Computed values

With r2SCAN+rVV10, we obtain for Bi2In3 [#15] a V_zz(Bi) of -20.4 ×10²¹ V/m², an electric field gradient asymmetry η at the bismuth nucleus of 0.54, a magnitude of C_Q(Bi) of 208 MHz and a highest Bi NQR frequency of 33.9 MHz.
With EAM (force field), we obtain for CoCu8 [#139] a shear modulus (VRH average) of 50.85 GPa, a VRH Young's modulus of 135.4 GPa, an elastic stiffness c11 of 222.6 GPa, an elastic stiffness c12 of 63.01 GPa, an elastic stiffness c13 of 116.8 GPa and an elastic stiffness c33 of 168.9 GPa.
Calculations on Na3Ce2VSe6 [C2/m] with r2SCAN+rVV10 yield a cerium site moment of 0.70 μB and a vanadium site moment of 2.40 μB.
With r²SCAN, we obtain for BaO6Sb2 [#162] a single-crystal elastic constant C11 of 215 GPa, a single-crystal elastic constant C12 of 101 GPa, a single-crystal elastic constant C13 of 50.9 GPa, a single-crystal elastic constant C33 of 108 GPa, a single-crystal elastic constant C44 of 35.1 GPa and a single-crystal elastic constant C15 of -15.7 GPa.